* Fe1 Ni4 Pd1 (C2/m): DFT-LDA net magnetic moment per formula unit 5.52 μB